{"formula": "Li3TaSe4", "sg": "#215", "xc": "HSE06", "unit-cell volume [Å³]": 248.4, "number of formula units Z": 1, "volume per atom [Å³]": 31.06}
{"formula": "LiVTe2", "sg": "P63/mmc", "xc": "SCAN0", "unit-cell volume (Z = 2) [Å³]": 166.9}
{"formula": "NaZrO3", "sg": "#12", "xc": "LDA", "unit-cell volume [Å³]": 256.5, "number of atoms in the cell": 20}
{"formula": "BaPd3Si", "sg": "Imma", "xc": "r2SCAN", "unit-cell volume [Å³]": 419.0, "number of formula units Z": 4}
{"formula": "W5Ag3", "sg": "#12", "xc": "r2SCAN", "unit-cell volume (Z = 2) [Å³]": 261.6, "volume per atom [Å³]": 16.35}
{"formula": "TiNbN2", "sg": "#51", "xc": "SCAN", "unit-cell volume [Å³]": 81.70, "number of atoms in the cell": 8}
{"formula": "Be2CuGaSe4", "sg": "I-42m", "xc": "PBEsol", "unit-cell volume (16 atoms) [Å³]": 308.1, "volume per atom [Å³]": 19.26}
{"formula": "MnVO3F", "sg": "Cc", "xc": "r2SCAN+U", "unit-cell volume (24 atoms) [Å³]": 266.9}
{"formula": "ZrAuIn", "sg": "#216", "xc": "PBEsol", "unit-cell volume (12 atoms) [Å³]": 264.6}
{"formula": "Y2Tl2SSe3", "sg": "#156", "xc": "r2SCAN", "unit-cell volume [Å³]": 227.0, "number of formula units Z": 1}
{"formula": "TiVMoMn", "sg": "#216", "xc": "PBE", "unit-cell volume [Å³]": 221.1, "number of formula units Z": 4}
{"formula": "Au2Pd2SnSb", "sg": "#107", "xc": "SOGGA11", "unit-cell volume [Å³]": 232.5, "number of atoms in the cell": 12}
{"formula": "NbTaC", "sg": "#11", "xc": "r2SCAN", "unit-cell volume [Å³]": 83.78, "number of formula units Z": 2, "volume per atom [Å³]": 13.96}
{"formula": "LiSbS2", "sg": "#166", "xc": "r2SCAN", "unit-cell volume (hexagonal axes) [Å³]": 245.3, "number of formula units Z": 3, "volume per atom [Å³]": 20.44}
{"formula": "LiRuB", "sg": "Fddd", "xc": "r2SCAN", "unit-cell volume [Å³]": 579.4, "number of formula units Z": 16}
{"formula": "BaMgPt2Si", "sg": "#119", "xc": "TM", "unit-cell volume (10 atoms) [Å³]": 205.9}
{"formula": "Zr2Ta3NbN2", "sg": "#99", "xc": "HSE06", "unit-cell volume [Å³]": 122.5, "number of formula units Z": 1, "volume per atom [Å³]": 15.31}
{"formula": "Cu2CrCl6", "sg": "#146", "xc": "rev-vdW-DF2", "remark": "doubtful", "unit-cell volume (hexagonal axes, Z = 3) [Å³]": 566.4, "volume per atom [Å³]": 20.98}
{"formula": "VPd14Zn", "sg": "#123", "xc": "r2SCAN", "unit-cell volume [Å³]": 235.4, "number of atoms in the cell": 16}
{"formula": "WMoN2", "sg": "#156", "xc": "PBE", "unit-cell volume [Å³]": 81.42, "number of formula units Z": 2, "volume per atom [Å³]": 10.18}
{"formula": "PtAg2Cu", "sg": "#65", "xc": "MS2", "unit-cell volume [Å³]": 119.7, "number of atoms in the cell": 8, "volume per atom [Å³]": 14.97}
{"formula": "Na4Ga7N6", "sg": "#156", "xc": "r2SCAN", "unit-cell volume (17 atoms) [Å³]": 267.9}
{"formula": "BaSrNb2O6", "sg": "#225", "xc": "TM", "unit-cell volume [Å³]": 540.1, "number of formula units Z": 4}
{"formula": "HgCdTeSe", "sg": "#24", "xc": "r2SCAN+rVV10", "unit-cell volume [Å³]": 504.8, "number of formula units Z": 4}
{"formula": "Li3Cd", "sg": "#225", "xc": "revPBE", "unit-cell volume (16 atoms) [Å³]": 307.1}
{"formula": "B6As5Sb", "sg": "Pm", "xc": "PBEsol", "unit-cell volume [Å³]": 171.9, "number of formula units Z": 1}
{"formula": "FeB (iron monoboride)", "sg": "#63", "xc": "LDA", "unit-cell volume [Å³]": 59.04, "number of atoms in the cell": 8}
{"formula": "Mo2WC3", "sg": "#155", "xc": "optB86b-vdW", "unit-cell volume (hexagonal axes) [Å³]": 187.0, "number of atoms in the cell": 18}
{"formula": "Mn2Sb3V3O14", "sg": "#166", "xc": "PBE+U", "unit-cell volume (hexagonal axes, 66 atoms) [Å³]": 763.6}
{"formula": "β′-AuZn", "xc": "LDA", "unit-cell volume (2 atoms) [Å³]": 29.81, "volume per atom [Å³]": 14.90}
{"formula": "C28H40Cl4N2Nb", "sg": "#1", "xc": "r2SCAN+rVV10", "unit-cell volume [Å³]": 720.8, "number of formula units Z": 1}
{"formula": "Ce3Fe2O9", "sg": "P4/mmm", "xc": "r2SCAN", "unit-cell volume [Å³]": 190.7, "number of atoms in the cell": 14}